HSE06 gives ZnGePAs (Cc) a conventional cell volume (Z = 4) of 342.3 Å³. PBE predicts that NbTiO4 (I-4m2) has a conventional cell volume (Z = 2) of 150.9 Å³. rev-vdW-DF2 gives SbTeI (antimony telluroiodide) (P3m1) a conventional cell volume (3 atoms) of 108.7 Å³ and a volume per atom of 36.24 Å³. MACE-MPA-0 (machine-learned potential) predicts that TiPdPb (F-43m) has a conventional cell volume of 253.2 Å³ and a number of formula units Z of 4. r²SCAN+rVV10 predicts that MgLiRbBr4 (P21/m) has a conventional cell volume of 428.0 Å³ and a number of atoms in the cell of 14. r2SCAN gives BiOF (Fddd) a conventional cell volume (48 atoms) of 749.1 Å³ and a volume per atom of 15.61 Å³. SevenNet-l3i5 (machine-learned potential) gives HoKRb2F6 (I4/m) a conventional cell volume (Z = 2) of 411.2 Å³ and a volume per atom of 20.56 Å³. optB86b-vdW predicts that Pt2ZrS3Se3 (P3m1) has a conventional cell volume of 186.8 Å³, a number of formula units Z of 1 and a volume per atom of 20.76 Å³. r2SCAN predicts that BiAg3Se4 (Amm2) has a conventional cell volume (16 atoms) of 418.3 Å³ and a volume per atom of 26.14 Å³. SCAN+rVV10 gives PtTiO4 (Cmmm) a conventional cell volume (Z = 2) of 127.0 Å³. PBE gives In2Te5 (diindium pentatelluride) (I4/m) a conventional cell volume (Z = 2) of 514.4 Å³. r2SCAN predicts that TiRb2TeO6 (Fm-3m) has a conventional cell volume (Z = 4) of 498.4 Å³ and a volume per atom of 12.46 Å³. PBEsol predicts that CoSbP (P21/c) has a conventional cell volume of 190.8 Å³ and a number of atoms in the cell of 12. r²SCAN+rVV10 predicts that Al4Zr5 (P63/mcm) has a conventional cell volume (18 atoms) of 355.1 Å³ and a volume per atom of 19.73 Å³. r²SCAN+D3(BJ)-ATM predicts that InNaCs2H6 (Fm-3m) has a conventional cell volume (40 atoms) of 680.6 Å³. r²SCAN+U gives tetragonal bismuth ferrite a conventional cell volume (Z = 1) of 66.30 Å³. vdW-DF-C09 predicts that GaSBr (C2/m) has a conventional cell volume of 298.6 Å³ and a number of formula units Z of 4. PBEsol gives In3AuPt (P2/m) a conventional cell volume (Z = 2) of 208.8 Å³. MACE-MPA-0+D3(BJ) (machine-learned potential) predicts that AgCaSeCl (R-3m) has a conventional cell volume (hexagonal axes, Z = 6) of 579.1 Å³ and a volume per atom of 24.13 Å³. r²SCAN+rVV10 gives C5H8NO4Tl (P21) a conventional cell volume of 726.6 Å³ and a number of formula units Z of 4. PET-MAD-S 1.6 (machine-learned potential) gives TaP (tantalum phosphide) (I41md) a conventional cell volume (8 atoms) of 125.5 Å³. HSE06 predicts that GaAlIn2N3As (Cm) has a conventional cell volume (Z = 2) of 251.3 Å³. PBE gives KAs4O6I (P6/mmm) a conventional cell volume of 239.4 Å³ and a number of formula units Z of 1. r²SCAN+rVV10 predicts that SnGeF4 (P21) has a conventional cell volume of 193.5 Å³ and a number of atoms in the cell of 12. r²SCAN+rVV10 predicts that Cu2BrCl (P4/nmm) has a conventional cell volume (8 atoms) of 158.8 Å³. PET-MAD-S 1.6 (machine-learned potential) predicts that Cu3TaTi2 (P3m1) has a conventional cell volume of 88.38 Å³ and a number of atoms in the cell of 6. PBE predicts that CeCuBi (F-43m) has a conventional cell volume (Z = 4) of 308.7 Å³. r²SCAN+D3(BJ) gives WHfO5 (I4mm) a conventional cell volume of 267.6 Å³ and a number of atoms in the cell of 14. r2SCAN predicts that Hg4S3Te (Amm2) has a conventional cell volume of 452.8 Å³ and a number of formula units Z of 2. EAM (force field) gives MoW4Ta2 (Cm) a conventional cell volume (Z = 2) of 228.9 Å³ and a volume per atom of 16.35 Å³. PBEsol gives WSnO5 (Pmc21) a conventional cell volume of 223.9 Å³ and a number of formula units Z of 2. HSE06 predicts that GeAs5 (C2/m) has a conventional cell volume of 232.5 Å³ and a number of formula units Z of 2.